DFT results

## Sn2In2AuSb (space group R-3m)
PET-OMAD-S (machine-learned potential) results
volume of the conventional unit cell (hexagonal axes, 18 atoms): 450.0 Å³

## NiHf3Si4 (space group Pm)
r2SCAN results
unit cell volume (8 atoms): 129.1 Å³
volume per atom: 16.14 Å³

## MgZn2-type Tc2Y
PBE results
conventional cell volume: 222.2 Å³
number of formula units Z: 4

## Pd2NiB (space group Pnma)
r2SCAN results
unit cell volume: 185.6 Å³
number of atoms in the cell: 16

## NiFeNd2O6 (space group P4/mmm)
PBEsol results
unit cell volume: 106.4 Å³
number of formula units Z: 1

## In5P2As2Sb (space group Imm2)
MACE-MPA-0+D3(BJ) (machine-learned potential) results
conventional cell volume: 571.2 Å³
number of atoms in the cell: 20

## Mo5W (space group C2/m)
LAK results
conventional cell volume: 195.8 Å³
number of atoms in the cell: 12

## Pt3Ho2Li (space group C2/m)
r2SCAN results
conventional cell volume (Z = 2): 224.8 Å³

## Pd2RhV (space group P4/mmm)
r2SCAN results
cell volume V (4 atoms): 56.64 Å³

## Ni3CoNb4Ge4 (space group I-42m)
PET-OMat-S (machine-learned potential) results
cell volume V (Z = 2): 348.5 Å³

## Sc3MgFe2 (space group P4/mmm)
r2SCAN results
cell volume V: 115.6 Å³
number of atoms in the cell: 6

## AlY3N4 (space group R-3m)
r2SCAN results
unit cell volume (hexagonal axes, 24 atoms): 313.1 Å³

## Nb4Zr4SiGe3 (space group I4mm)
r2SCAN+SOC results
volume of the unit cell (24 atoms): 445.8 Å³

## AlInAuAgS2Se2 (space group C2)
OFR2 results
cell volume: 381.0 Å³
number of formula units Z: 2

## Al2BaTe4 (space group Cccm)
HSE06 results
unit cell volume: 1007 Å³
number of atoms in the cell: 28

## ordered Hg0.5Zn0.5S (space group R3m)
HSE06 results
cell volume (hexagonal axes): 274.1 Å³
number of atoms in the cell: 12
volume per atom: 22.84 Å³

## C2H6Cl2STe (space group P2_1)
SevenNet-l3i5+D3(BJ) (machine-learned potential) results
cell volume (Z = 2): 352.1 Å³
volume per atom: 14.67 Å³

## Al4Co3Ru (space group P4/mmm)
r2SCAN results
unit-cell volume: 94.53 Å³
number of atoms in the cell: 8

## B2 RhHf
r2SCAN+D3 results
unit-cell volume (Z = 1): 34.00 Å³

## Nb3CN2 (space group Pmmn)
SCAN results
unit cell volume (Z = 2): 133.7 Å³
volume per atom: 11.14 Å³

## Sn3S4Se2 (space group C2/m)
LDA results
cell volume V: 406.3 Å³
number of atoms in the cell: 18
volume per atom: 22.57 Å³

## Zn3Hg3Se2S2Te2 (space group Cm)
r2SCAN+D3(BJ) results
unit cell volume: 631.1 Å³
number of formula units Z: 2
volume per atom: 26.30 Å³

## Cr7Ni2Sb8 (space group Cm)
r2SCAN results
cell volume: 681.4 Å³
number of atoms in the cell: 34

## Ne (space group P6_3/mmc)
LDA results
conventional cell volume (2 atoms): 28.22 Å³